r2SCAN predicts that Ta4Si3 (Pbcm) has a net magnetic moment of 0.00 μB/formula unit.
r2SCAN predicts that ErLiS2 (R-3m) (remark: 4f moments left out) has a magnetic moment of 0.00 μB/formula unit.
r2SCAN predicts that ReHoB4 (Pbam) (remark: 4f moments left out) has a net moment per formula unit of 0.00 μB.
r²SCAN+D3 gives AuTe2I (Pmma) a total magnetic moment of 0.00 μB per formula unit.
PBE gives Li2CaNi6Rh3 (R-3m) a magnetic moment of 3.32 μB/formula unit.
HISS predicts that Fe4IrNiGe2 (P-4m2) (remark: another spin order may be lower) has a net magnetic moment of 11.97 μB per formula unit.
LDA predicts that CuPt12Mn3 (P4/mmm) (remark: another spin order may be lower) has a total spin moment of 12.50 μB/formula unit.
r²SCAN+D4 gives (C3H3N3)2(I2) (P-1) a net moment of 0.00 μB/formula unit.
r²SCAN+rVV10 predicts that HgPb2O2Cl2 (C2/m) has a total magnetic moment of 0.00 μB/formula unit.
r²SCAN+rVV10 gives Sc4AsS2 (Cmcm) a total magnetic moment of 0.00 μB per formula unit.
r2SCAN predicts that Co6YLa (R3m) has a magnetic moment per formula unit of 8.05 μB.
HSE06 gives BiTb3O6 (Ia-3) (remark: 4f moments left out) a net moment per formula unit of 0.00 μB.
HSE06 gives strontium thiocyanate (C2/c) a total spin moment of 0.00 μB/formula unit.
r²SCAN+rVV10 predicts that Au4MgSc3 (Im-3m) has a magnetic moment per formula unit of 0.00 μB.
HSEsol predicts that Ir9MnV2 (P4/mmm) (remark: not the ground state) has a magnetic moment per formula unit of 3.48 μB.
AM05 gives cobalt monophosphide (Pnma) a net magnetic moment of 0.00 μB per formula unit.
r2SCAN predicts that Ti2Mg3O5 (I4/mmm) (remark: the magnetic order is undecided) has a net magnetisation of 0.44 μB per formula unit.
r2SCAN predicts that AlPdIr3Nb (C2/m) has a magnetic moment of 0.00 μB per formula unit.
r2SCAN gives Sr2ReTcO6 (P21/c) a magnetic moment of 0.00 μB/formula unit.
PBEsol predicts that Pt8Fe2Mn (C2/m) (remark: another spin order may be lower) has a net moment per formula unit of 11.59 μB.
r2SCAN gives BeTiSi (P63/mmc) a total spin moment of 0.00 μB/formula unit.
r²SCAN+rVV10 gives half-Heusler RhScTe a magnetic moment per formula unit of 0.00 μB.
r²SCANh gives TiMgLu2O6 (P21/c) a net moment of 0.00 μB/formula unit.
r²SCAN+rVV10 gives CuRh2Ti (P4/mmm) a net moment of 0.1 μB/formula unit.
r2SCAN predicts that Ni2MgO4 (I41/a) has a net magnetisation of 2.00 μB per formula unit.
LDA predicts that CaCu5-type LaNi5 (P6/mmm) has a total spin moment of 0.00 μB per formula unit.
r2SCAN predicts that In3Sr7N2 (Cmmm) has a total magnetic moment of 0.00 μB/formula unit.
r2SCAN predicts that Al3Fe5 (Im-3m) has a net magnetic moment of 12.04 μB per formula unit.
r2SCAN gives TlKF4 (P-6) a magnetic moment of 0.00 μB per formula unit.
r²SCANh predicts that Ag8MgAl7O16 (P-3m1) has a net moment of 1.00 μB/formula unit.
r2SCAN predicts that PtBaGe (P-6m2) has a total spin moment of 0.2 μB/formula unit.
r2SCAN predicts that Rh2FeMn (P4/mmm) has a total magnetic moment of 0.00 μB per formula unit.